Simulation summary

| Compound | Space group | Method | Result |
|---|---|---|---|
| AgInSe$_{2}$ | No. 160 | MACE-MPA-0 (machine-learned potential) | volume of the conventional unit cell (hexagonal axes, 12 atoms) 350.2 Å³ |
| WMoS3Se | P3m1 | r²SCAN+D3(BJ) | unit cell volume (6 atoms) 111.1 Å³; volume per atom 18.52 Å³ |
| LaTe$_{3}$ | No. 63 | optB86b-vdW | unit cell volume 512.8 Å³; number of formula units Z 4 |
| SSe$_{7}$Sn$_{3}$Ta | No. 156 | HSE06+D3(BJ) | unit cell volume 277.7 Å³; number of formula units Z 1; volume per atom 23.14 Å³ |